Computed values

compound & symmetry & method & remark & ratio of bulk modulus to shear modulus & longitudinal speed of sound [km/s] & shear sound velocity [km/s] & average acoustic velocity [km/s] & Debye temperature [K] & κ_ph,min [W m⁻¹ K⁻¹] \\
\hline
BiMg2GaO6 & R3 & r²SCAN & - & 1.91 & 6.58 & 3.65 & 4.07 & 546 & 1.6 \\
ScZrSe & Cmcm & r²SCAN & metallic, and in good metals electrons carry most of the heat & 1.66 & 5.42 & 3.13 & 3.48 & 370 & 0.83 \\
Ni9Ga2Ge & P4/mmm & r²SCAN & metallic, and in good metals electrons carry most of the heat & 2.07 & 6.06 & 3.29 & 3.67 & 490 & 1.4 \\
Li4FeRuO6 & C2 & r2SCAN+U & - & 1.56 & 6.78 & 3.98 & 4.41 & 634 & 1.9 \\
CsMo3Se3 & P63/m & r2SCAN+rVV10 & metallic, and in good metals electrons carry most of the heat & 1.81 & 3.21 & 1.81 & 2.01 & 204 & 0.44 \\
Ba3RuN3 & P63/m & r²SCAN & - & 1.88 & 3.82 & 2.13 & 2.37 & 248 & 0.55 \\
WNi4P16 & C2/c & r²SCAN & metallic, and in good metals electrons carry most of the heat & 1.54 & 7.22 & 4.26 & 4.72 & 576 & 1.5 \\
C16H20MnN6O8 & P-1 & r2SCAN+rVV10 & - & 2.04 & 4.73 & 2.58 & 2.88 & 419 & 1.3 \\
TiPd2Pt9 & P4/mmm & r²SCAN & metallic, and in good metals electrons carry most of the heat & 3.15 & 4.40 & 2.07 & 2.33 & 281 & 0.78 \\
metanatrolite (Na2Al2Si3O10) & C2 & r²SCAN & - & 1.36 & 5.69 & 3.46 & 3.82 & 491 & 1.3 \\
Ba2MgSnS5 & Cmc21 & r2SCAN+rVV10 & - & 2.02 & 4.11 & 2.24 & 2.50 & 252 & 0.55 \\
Zr8C3Sb2N3 & P-3m1 & r²SCAN & metallic, and in good metals electrons carry most of the heat & 2.11 & 6.45 & 3.47 & 3.88 & 468 & 1.2 \\
Nb5RhIr4 & P4/mmm & r²SCAN & metallic, and in good metals electrons carry most of the heat & 2.58 & 5.37 & 2.72 & 3.04 & 361 & 0.95 \\
K2NaInBi2 & Ibam & r2SCAN+rVV10 & - & 1.83 & 2.57 & 1.44 & 1.61 & 145 & 0.28 \\
Sc3Zr5 & Pmm2 & r²SCAN & metallic, and in good metals electrons carry most of the heat & 1.87 & 5.11 & 2.85 & 3.18 & 329 & 0.73 \\
Ti8Al4C3O & P-3m1 & r²SCAN & metallic, and in good metals electrons carry most of the heat & 1.27 & 8.64 & 5.35 & 5.90 & 736 & 1.9 \\
Ta9O21(AsO4) & I-4 & r²SCAN & - & 2.22 & 6.41 & 3.40 & 3.80 & 476 & 1.3 \\
Ca6S5 & C2/m & r2SCAN+rVV10 & - & 1.41 & 6.52 & 3.93 & 4.35 & 444 & 0.94 \\
YMgCu & P-62m & r²SCAN & metallic, and in good metals electrons carry most of the heat & 2.87 & 4.49 & 2.19 & 2.46 & 264 & 0.64 \\
AgNi(CO3)2 & C2/c & r2SCAN+U & - & 2.94 & 5.86 & 2.84 & 3.19 & 433 & 1.3 \\
C12H11NO3S2 & P21 & r2SCAN+rVV10 & - & 2.35 & 3.30 & 1.72 & 1.92 & 258 & 0.76 \\
CaFeAgP & P4/nmm & r²SCAN & metallic, and in good metals electrons carry most of the heat & 2.66 & 4.30 & 2.15 & 2.41 & 269 & 0.67 \\
Er2FeSi2 & C2/m & r²SCAN & metallic, and in good metals electrons carry most of the heat & 1.38 & 4.98 & 3.02 & 3.34 & 375 & 0.87 \\
ordered W0.75Mo0.25 & Cm & r²SCAN & metallic, and in good metals electrons carry most of the heat & 2.01 & 5.50 & 3.01 & 3.35 & 398 & 1.0 \\
Ca2Os2O7 & C2 & r²SCAN & - & 1.90 & 6.35 & 3.53 & 3.93 & 507 & 1.4 \\
Y4PdPt2 & R-3m & r²SCAN & metallic, and in good metals electrons carry most of the heat & 3.10 & 3.91 & 1.86 & 2.09 & 217 & 0.51 \\
MgNiF4 & Cmmm & r2SCAN+U & - & 2.33 & 6.71 & 3.51 & 3.92 & 525 & 1.5 \\
Sc2Mg2Ag2AuIn & P-4m2 & r²SCAN & metallic, and in good metals electrons carry most of the heat & 2.39 & 4.21 & 2.18 & 2.44 & 271 & 0.66 \\
Mg8Pd2Au & C2/m & r²SCAN & metallic, and in good metals electrons carry most of the heat & 2.45 & 4.25 & 2.18 & 2.45 & 273 & 0.67 \\
Ba2PbF8 & Cm & r²SCAN & - & 2.06 & 3.57 & 1.94 & 2.16 & 258 & 0.66 \\
SmScGe & I4/mmm & r²SCAN & metallic, and in good metals electrons carry most of the heat & 1.47 & 4.79 & 2.86 & 3.17 & 326 & 0.70 \\
Be2Si2AsP3 & C2 & r²SCAN & - & 1.31 & 8.14 & 5.01 & 5.53 & 637 & 1.5 \\